monoclinic CaGeTe2 in #12 / DFT (r2SCAN) / volume of the conventional unit cell: 239.5 Å³ / number of atoms in the cell: 8
orthorhombic AlOBr (aluminium oxybromide) in #29 / HSE06+D3 / volume of the conventional unit cell (12 atoms): 235.3 Å³
rhombohedral Ba2SrB2O6 in #166 / AM05 / volume of the conventional unit cell (hexagonal axes): 492.4 Å³ / number of atoms in the cell: 33
tetragonal LaY2Co2B2N3 in #139 / PET-OMat-S (machine-learned potential) / volume of the conventional unit cell: 256.2 Å³ / number of atoms in the cell: 20
monoclinic Dy2CoTcO6 in #11 / DFT (r2SCAN) / volume of the conventional unit cell: 229.6 Å³ / number of atoms in the cell: 20
hexagonal Fe3AlIr2O9 in #193 / DFT (r2SCAN) / volume of the conventional unit cell (Z = 2): 317.7 Å³
orthorhombic Zn3CdTe4 in #38 / DFT (PBEsol) / volume of the conventional unit cell: 496.4 Å³ / number of formula units Z: 2
trigonal AuAg2Sn in #156 / PET-OMat-S (machine-learned potential) / volume of the conventional unit cell (4 atoms): 80.21 Å³
orthorhombic Cu2ZnAl2 in #59 / DFT (r2SCAN) / volume of the conventional unit cell (Z = 2): 143.8 Å³ / volume per atom: 14.38 Å³
trigonal PbCdTeO6 in #150 / DFT (r2SCAN) / volume of the conventional unit cell: 358.0 Å³ / number of formula units Z: 3 / volume per atom: 13.26 Å³
ZrGeO4 in P-4m2 / SevenNet-0 (machine-learned potential) / volume of the conventional unit cell (6 atoms): 66.61 Å³
monoclinic Ag32RhSn7Se32 in #8 / r2SCAN+rVV10 / volume of the conventional unit cell (Z = 2): 3453 Å³
AlW4Mo5 in P4/mmm / EAM (force field) / volume of the conventional unit cell: 159.9 Å³ / number of atoms in the cell: 10 / volume per atom: 15.99 Å³
monoclinic Al2SeF4 in #4 / r2SCAN+rVV10 / volume of the conventional unit cell: 646.4 Å³ / number of atoms in the cell: 42
triclinic Ga3Bi3Te4Se2 in #2 / DFT (r2SCAN) / volume of the conventional unit cell: 354.3 Å³ / number of formula units Z: 1
orthorhombic SiGe3O8 in #71 / PET-OMAD-S (machine-learned potential) / volume of the conventional unit cell: 216.4 Å³ / number of formula units Z: 2
tetragonal Sc3Ni2Zn in #123 / DFT (LDA) / volume of the conventional unit cell: 91.51 Å³ / number of formula units Z: 1
YTaO4 in P2/c / r2SCAN+rVV10 / volume of the conventional unit cell (12 atoms): 145.7 Å³ / volume per atom: 12.14 Å³
TaNb4OsSi2 in I4/mcm / DFT (PBE) / volume of the conventional unit cell: 533.8 Å³ / number of formula units Z: 4 / volume per atom: 16.68 Å³
tetragonal Co2CuAl in #123 / PET-OMat-S (machine-learned potential) / volume of the conventional unit cell (4 atoms): 45.75 Å³
triclinic CuC2S2O6F6 (Cu(OTf)2) in #2 / r2SCAN+U+rVV10 / volume of the conventional unit cell (17 atoms): 207.9 Å³ / volume per atom: 12.23 Å³
rhombohedral BiCu3S3 in #148 / PET-OMAD-S+D3(BJ) (machine-learned potential) / volume of the conventional unit cell (hexagonal axes, Z = 6): 719.4 Å³
cuprite copper(I) oxide / DFT (PBE) / volume of the conventional unit cell (6 atoms): 80.63 Å³
Si5C4Ge in R3m / DFT (LDA) / volume of the conventional unit cell (hexagonal axes, 30 atoms): 354.5 Å³